Computed values

[r²SCAN] Nb2Co2InSb [I-42d]: hole mass (in the ab plane) = 0.39 m_e, hole mass (along c) = 1.8 m_e
[r2SCAN+U] FeMoO4 [P21/c]: hole mass (at 7° from the normal to the ab plane) = 11 m_e
[r2SCAN+rVV10] C₉H₁₅N₅O₃ [P1̄]: hole mass (along b) = 2.7 m_e
[r2SCAN+U] Ti₇Cr₂O₁₇ [P1̄]: hole mass (along b) = 9.9 m_e
[r2SCAN+rVV10] SnAg₂Te₃ [Cmc2₁]: hole mass (along b) = 0.67 m_e, hole mass (along c) = 0.74 m_e, hole mass (along a) = 1.9 m_e
[r2SCAN+rVV10] C₃H₁₂Ag₂Br₂N₆S₃ [P2/c]: hole mass (along a) = 0.85 m_e, hole mass (along b) = 2.5 m_e, hole mass (normal to the ab plane) = 44 m_e
[r2SCAN+U] MnIn2SnO6 [R3]: hole mass (in the ab plane) = 5.6 m_e, hole mass (along c) = 4.9 m_e
[r2SCAN+rVV10] C5H5BF4KNO [Pbcm]: hole mass (along c) = 1.6 m_e, hole mass (along b) = 6.6 m_e
[r²SCAN] GaLu₅S₉ [P1̄]: hole mass (at 9° from the normal to the ac plane) = 0.48 m_e, hole mass (at 16° from [101]) = 1.5 m_e, hole mass (at 3° from [10−1]) = 2.2 m_e
[r2SCAN+rVV10] Cs₂Te₅ [Cmcm]: hole mass (along a) = 0.27 m_e, hole mass (along c) = 0.62 m_e, hole mass (along b) = 0.95 m_e
[r2SCAN+rVV10] Hg3SbAsS3 [P21/c]: hole mass (along b) = 0.32 m_e, hole mass (at 19° from c) = 1.0 m_e, hole mass (at 19° from the normal to the bc plane) = 4.8 m_e
[r2SCAN+rVV10] Cs3P2Cl9 [P-3m1]: hole mass (in the ab plane) = 1.4 m_e, hole mass (along c) = 0.60 m_e
[r²SCAN] NbCeRbO₅ [C2/c]: hole mass (along c) = 0.58 m_e, hole mass (along b) = 25 m_e
[r2SCAN+rVV10] C24H22Cl2N4O6 [P-1]: hole mass (along a) = 3.1 m_e
[r2SCAN+rVV10] K3ClF2 [Immm]: hole mass (along a) = 0.87 m_e, hole mass (along b) = 12 m_e
[r2SCAN+rVV10] Re₂HgSrO₈ [C2/m]: hole mass (along c) = 4.6 m_e, hole mass (along a) = 10 m_e, hole mass (along b) = 12 m_e
[r2SCAN+U] MnLi₂Ge₃O₈ [R3̄m]: hole mass (in the ab plane) = 17 m_e
[r²SCAN] wolframite-type scandium tantalate: hole mass (along b) = 2.5 m_e, hole mass (at 8° from the normal to the ab plane) = 3.1 m_e, hole mass (at 8° from a) = 7.0 m_e
[r²SCAN] KTlSiF6 [P312]: hole mass (in the ab plane) = 2.3 m_e, hole mass (along c) = 1.4 m_e
[r2SCAN+rVV10] Bi₂MnSe₄ (manganese bismuth selenide) [C2/m]: hole mass (along b) = 0.64 m_e, hole mass (at 20° from [10−1]) = 0.66 m_e, hole mass (at 21° from [101]) = 0.84 m_e
[r²SCAN] AuAgBr₂F₃ [P1̄]: hole mass (at 3° from a) = 0.32 m_e, hole mass (at 13° from [011]) = 2.9 m_e, hole mass (at 14° from [01−1]) = 21 m_e
[r2SCAN+rVV10] KCeS2 [R-3m]: hole mass (in the ab plane) = 22 m_e
[r2SCAN+rVV10] C₉H₉N₃O₅ [P2₁]: hole mass (at 2° from a) = 2.7 m_e, hole mass (along b) = 5.3 m_e, hole mass (at 2° from the normal to the ab plane) = 46 m_e
[r²SCAN] La2Ti2O7 [C2/m]: hole mass (at 16° from a) = 1.6 m_e, hole mass (at 16° from the normal to the ab plane) = 3.0 m_e, hole mass (along b) = 5.2 m_e